Calculated properties

Compound	Space group	Case	Functional	Isomer shift against Ir metal (Ir) [mm/s]
La₄IrGe₃	Pmm2	Ir-193 Mossbauer data	r2SCAN	1.41